Simulation summary

Within r2SCAN+D3(BJ), SbBiTeSe2 [Cm] is found to have a Bi–neighbour distance averaged over the 5 closest atoms of 2.963 angstrom.